Formula, Symmetry, Functional, Largest altermagnetic splitting [eV], Mean altermagnetic splitting [eV], Lead of the best altermagnetic order over the best other [meV per magnetic atom]
Cu2O(SO4), I41/amd, r2SCAN+U, 0.37, 0.085, 3.6